Calculated properties

Si0.87Mg0.13O0.88N0.66 glass | r2SCAN+rVV10 (remark: a learned potential made the glass) | Cahill–Pohl κ_min at 300 K 1.4 W m-1 K-1 | Cahill-Pohl lower limit to the thermal conductivity at high T 1.8 W m-1 K-1 | longitudinal elastic wave speed 7.88 km s⁻¹ | shear wave speed 4.63 km s⁻¹
Sb38Te37Ge25 glass | r2SCAN+rVV10 (remark: a learned potential made the glass; its conductivities tend to be high) | Cahill–Pohl κ_min at 300 K 0.29 W m-1 K-1 | Cahill-Pohl lower limit to the thermal conductivity at high T 0.29 W m-1 K-1 | longitudinal elastic wave speed 2.55 km s⁻¹ | shear wave speed 1.39 km s⁻¹
Ta2O5-HfO2 glass (molar ratio 47.1:52.9) | r2SCAN+rVV10 (remark: a learned potential made the glass) | Cahill–Pohl κ_min at 300 K 0.76 W m-1 K-1 | Cahill-Pohl lower limit to the thermal conductivity at high T 0.81 W m-1 K-1 | longitudinal elastic wave speed 4.01 km s⁻¹ | shear wave speed 2.21 km s⁻¹
ZnO-In2O3-GeO2-Ga2O3 glass (molar ratio 70.1:9.6:16.9:3.4) | r2SCAN+rVV10 (remark: a learned potential made the glass) | Cahill–Pohl κ_min at 300 K 0.93 W m-1 K-1 | Cahill-Pohl lower limit to the thermal conductivity at high T 1.0 W m-1 K-1 | longitudinal elastic wave speed 4.97 km s⁻¹ | shear wave speed 2.47 km s⁻¹
Te53As35Sb12 glass | r2SCAN+rVV10 (remark: a learned potential made the glass; its conductivities tend to be high) | Cahill–Pohl κ_min at 300 K 0.25 W m-1 K-1 | Cahill-Pohl lower limit to the thermal conductivity at high T 0.25 W m-1 K-1 | longitudinal elastic wave speed 2.23 km s⁻¹ | shear wave speed 1.21 km s⁻¹
Si0.23C0.29N0.25H0.23 glass (ρ = 2.001 g/cm³) | r2SCAN+rVV10 (remark: a learned potential made the glass) | Cahill–Pohl κ_min at 300 K 1.4 W m-1 K-1 | Cahill-Pohl lower limit to the thermal conductivity at high T 1.9 W m-1 K-1 | longitudinal elastic wave speed 7.83 km s⁻¹ | shear wave speed 4.56 km s⁻¹
Se55Ge30Ga15 glass | r2SCAN+rVV10 (remark: a learned potential made the glass; its conductivities tend to be high) | Cahill–Pohl κ_min at 300 K 0.36 W m-1 K-1 | Cahill-Pohl lower limit to the thermal conductivity at high T 0.36 W m-1 K-1 | longitudinal elastic wave speed 2.78 km s⁻¹ | shear wave speed 1.55 km s⁻¹
amorphous Ge23Te77 | r2SCAN+rVV10 (remark: a learned potential made the glass; its conductivities tend to be high) | Cahill–Pohl κ_min at 300 K 0.23 W m-1 K-1 | Cahill-Pohl lower limit to the thermal conductivity at high T 0.23 W m-1 K-1 | longitudinal elastic wave speed 2.18 km s⁻¹ | shear wave speed 1.18 km s⁻¹
ZnO-SiO2-In2O3-Ga2O3 glass (molar ratio 62.2:26.7:6.7:4.4) | r2SCAN+rVV10 (remark: a learned potential made the glass) | Cahill–Pohl κ_min at 300 K 0.96 W m-1 K-1 | Cahill-Pohl lower limit to the thermal conductivity at high T 1.1 W m-1 K-1 | longitudinal elastic wave speed 5.16 km s⁻¹ | shear wave speed 2.65 km s⁻¹
amorphous Ge19Te43S38 | r2SCAN+rVV10 (remark: a learned potential made the glass; the alloy has partly unmixed; its conductivities tend to be high) | Cahill–Pohl κ_min at 300 K 0.28 W m-1 K-1 | Cahill-Pohl lower limit to the thermal conductivity at high T 0.28 W m-1 K-1 | longitudinal elastic wave speed 2.41 km s⁻¹ | shear wave speed 1.32 km s⁻¹
Se66Ge23Sb11 glass | r2SCAN+rVV10 (remark: a learned potential made the glass; its conductivities tend to be high) | Cahill–Pohl κ_min at 300 K 0.25 W m-1 K-1 | Cahill-Pohl lower limit to the thermal conductivity at high T 0.26 W m-1 K-1 | longitudinal elastic wave speed 2.18 km s⁻¹ | shear wave speed 1.18 km s⁻¹
Ta2O5-TiO2-ZrO2 glass (molar ratio 24.2:41:34.8) | r2SCAN+rVV10 (remark: a learned potential made the glass) | Cahill–Pohl κ_min at 300 K 0.96 W m-1 K-1 | Cahill-Pohl lower limit to the thermal conductivity at high T 1.1 W m-1 K-1 | longitudinal elastic wave speed 5.04 km s⁻¹ | shear wave speed 2.66 km s⁻¹